DFT results

BaCdPF (P4/nmm) by r2SCAN meta-GGA → unit cell volume (8 atoms) 180.1 Å³
C16H13NO4S (P-1) by r2SCAN+rVV10 → unit cell volume (Z = 2) 671.3 Å³